When NbAu$_2$(10$\bar{1}$0) on PbBr$_2$(001) is calculated with r2SCAN+rVV10, the shortest nearest-neighbor distance across the interface is 2.61 angstrom and the interfacial dipole is 0.25 eV.

When MnPd(101) on La$_2$Pd$_2$O$_5$(110) is calculated with r2SCAN+rVV10, the shortest nearest-neighbor distance across the interface is 1.96 angstrom and the interfacial dipole is 3.90 eV.

We ran r2SCAN+rVV10 on SiC$_2$N$_4$(111) on GaS(0001) and found that its shortest nearest-neighbor distance across the interface is 2.32 angstrom.

When P-3m1 TiTe2(0001) on P3121 Te(10-10) is calculated with r2SCAN+rVV10, the shortest nearest-neighbor distance across the interface is 3.46 angstrom and the interfacial dipole is 0.294 eV.

We ran r2SCAN+rVV10 on Pmna PdP2O6(010) on F-43m ZnSe(100) and found that its shortest nearest-neighbor distance across the interface is 1.94 angstrom.

When Pm-3m KNiF3(100) on Fd-3m ZnAl2O4(100) is calculated with r2SCAN+rVV10, the shortest nearest-neighbor distance across the interface is 1.73 angstrom and the interfacial dipole is -2.33 eV.

When Pt(100) on CuRhO$_2$(01$\bar{1}$2) is calculated with r2SCAN+rVV10, the shortest nearest-neighbor distance across the interface is 2.10 angstrom and the interfacial dipole is 1.04 eV.

We ran r2SCAN+rVV10 on P63/mmc Mg(10-11) on I4/mcm BaTe2(101) and found that its shortest nearest-neighbor distance across the interface is 2.74 angstrom and its interfacial dipole is -0.244 eV.

We ran r2SCAN+rVV10 on PdCoO$_2$(01$\bar{1}$2) on As$_2$Se$_3$(010) and found that its shortest nearest-neighbor distance across the interface is 2.44 angstrom and its interfacial dipole is 0.35 eV.

When NbGa$_3$(001) on MgO(100) is calculated with r2SCAN+rVV10, the shortest nearest-neighbor distance across the interface is 2.28 angstrom and the interfacial dipole is 1.24 eV.

We ran r2SCAN+rVV10 on AgGaSe$_2$(101) on MgGeP$_2$(101), coincidence cell 2 and found that its distance between the closest film and substrate atoms is 2.39 angstrom.

We ran r2SCAN+rVV10 on P4/mmm Sr2Nb5O9(001) on Pnma PbCl2(100) and found that its shortest nearest-neighbor distance across the interface is 2.80 angstrom and its interfacial dipole is -2.19 eV.

When P63/mmc Zr(10-10) on Pbca HfO2(001) is calculated with r2SCAN+rVV10, the shortest nearest-neighbor distance across the interface is 2.08 angstrom and the interfacial dipole is -0.771 eV.

We ran r2SCAN+rVV10 on Sr(0001) on Zn$_2$SiO$_4$(12$\bar{3}$$\bar{1}$), coincidence cell 2 and found that its shortest nearest-neighbor distance across the interface is 2.34 angstrom and its interfacial dipole is -1.04 eV.

When RuAl(110) on LaYO$_3$(100) is calculated with r2SCAN+rVV10, the shortest nearest-neighbor distance across the interface is 1.91 angstrom and the interfacial dipole is 2.16 eV.

When Ibam SiS2(010) on P-43m Cu3NbS4(100) is calculated with r2SCAN+rVV10, the shortest nearest-neighbor distance across the interface is 2.35 angstrom.

We ran r2SCAN+rVV10 on AlB2-type YSi$_2$(10$\bar{1}$0) on ScF$_3$(100) and found that its shortest nearest-neighbor distance across the interface is 2.46 angstrom and its interfacial dipole is -0.90 eV.

When Cu(100) on Lu$_2$WO$_6$(001) is calculated with r2SCAN+rVV10, the shortest nearest-neighbor distance across the interface is 1.97 angstrom.

We ran r2SCAN+rVV10 on PrHg(110) on GaAs(110) and found that its shortest nearest-neighbor distance across the interface is 2.98 angstrom and its interfacial dipole is -1.19 eV.

We ran r2SCAN+rVV10 on P63/mmc MnSb(10-10) on P4/nmm BiOBr(001) and found that its shortest nearest-neighbor distance across the interface is 3.69 angstrom.

When Al(110) on CaP(10$\bar{1}$0) is calculated with r2SCAN+rVV10, the shortest nearest-neighbor distance across the interface is 2.42 angstrom and the interfacial dipole is 1.48 eV.

We ran r2SCAN+rVV10 on Pmmn CuTe(001) on I41md TaP(001) and found that its shortest nearest-neighbor distance across the interface is 2.81 angstrom and its contact potential V$_c$ is 0.133 eV.

We ran r2SCAN+rVV10 on PrCd(111) on TiO$_2$(101) [P4$_2$/mnm] and found that its shortest nearest-neighbor distance across the interface is 2.30 angstrom and its interfacial dipole is -2.10 eV.

When MgAl$_2$O$_4$(100) on Sb$_2$Se$_3$(100), coincidence cell 2 is calculated with r2SCAN+rVV10, the shortest nearest-neighbor distance across the interface is 2.08 angstrom.